Calculated properties

compound	symmetry	functional	net magnetic moment per f.u. [μB]
CrNi5	P-62m	HISS	8.16